Calculated properties

[r2SCAN+rVV10] TaPd2Te3 [P21/m, #11]: imaginary part of the dielectric constant due to interband transitions at 0.5 eV = 29, imaginary part of the dielectric constant due to interband transitions at 0.75 eV = 14, imaginary part of the dielectric constant due to interband transitions at 1 eV = 12, imaginary part of the dielectric constant due to interband transitions at 1.25 eV = 11, imaginary part of the dielectric constant due to interband transitions at 1.5 eV = 10, imaginary part of the dielectric constant due to interband transitions at 2 eV = 12
[r²SCAN] Zr2PtAuAl2 [P-6m2]: CIELAB lightness L* = 78, CIELAB a* = 0.00, b* (CIELAB color) = 0.00, C*_ab = 0.00
[r²SCAN] YV6Sn6(0001) slab [P6/mmm, #191], 2 Sn termination above Sn and, on the other side, Sn termination above 3 V: γ_avg = 1.40 J/m², mean direction-averaged surface stress (tensile positive) = 3.3 N/m
[r2SCAN+rVV10] SnMgSe2 [P63mc, #186]: min. optical phonon freq. at Γ (imag. as negative) = 22.37 cm^-1
[r2SCAN+rVV10] tetragonal CuInS2(101)/cubic InP(110): work of separation = 0.966 J/m², shortest interfacial contact distance = 2.52 angstrom, dipole-induced potential shift at the interface = 0.468 eV
[r2SCAN+U] Rb4InU3O12 [I4/mmm, #139]: energy above hull (E_hull) = 25 meV per atom, density ρ = 7.16 g cm⁻³
[r²SCAN] La2Ni3AuGe4 [P-4m2, #115]: g(E_F) = 0.51 per eV per atom
[HSE06 + spin-orbit coupling] BaAg2SiSe4 [I-42m, #121], holes: S (900 K, doping 1e+18 cm⁻³) = 531 μV K⁻¹, S (900 K, doping 1e+19 cm⁻³) = 335 μV K⁻¹, S (900 K, doping 1e+20 cm⁻³) = 157 μV K⁻¹
[r2SCAN+rVV10] PbPa2Se6 [P-31m, #162]: average volume of lead atoms by Bader partitioning = 26.7 Å³, average volume of protactinium atoms by Bader partitioning = 20.1 Å³, average volume of selenium atoms by Bader partitioning = 35.5 Å³
[r2SCANh] chalcopyrite ZnSiAs2 [I-42d]: formation energy from the elements = -0.3 eV atom⁻¹ [expt.: formation enthalpy = -92.9 kJ/mol, or -0.241 eV/atom]
[r2SCAN with HSE06 band edges] Zn4Se3S [P-43m], S on Se's site, in the growth that favours it most: E_form at the VBM (q = 0) = 0.07 eV
[r2SCAN shifted to the HSE06 gap + spin-orbit coupling] Pb2Cd3(SeO3)4I2 [P2/c]: principal index of refraction at λ = 589 nm with vibration direction 52° from c = 2.05, refractive index at 589 nm for light polarized at 23° to a = 2.17, index of refraction for b-polarized light (589 nm) = 2.20